| formula | symmetry | functional | result |
|---|---|---|---|
| Co4TeO8 | P-1 | r2SCAN+U | me* (10° from [100]) 1.7 m0; me* at 24° from [01−1] 3.6 m0; me* at 12° from [111] 11 m0 |
| MgFe2O4 | Imma | r2SCAN+U | effective DOS Nv (T = 300 K) 2.8e+19 per cm³; spacing between the uppermost valence band and the next one of like spin 0.32 eV; energy separation between the spin-up and spin-down valence-band maxima 0.44 eV |
| LuWO4 | Cmmm | r2SCAN | cell volume per atom 12.5 A^3/atom |
| ScMnZn11 | C2/m | r2SCAN | Sc 3d PDOS per atom integrated over occupied states 2.3; mean energy of the filled scandium 3d states measured from the Fermi level -1.60 eV; Mn 3d PDOS per atom integrated over occupied states 5.8; mean energy of the filled manganese 3d states measured from the Fermi level -3.06 eV; Zn 3d PDOS per atom integrated over occupied states 10; mean energy of the filled zinc 3d states measured from the Fermi level -7.80 eV |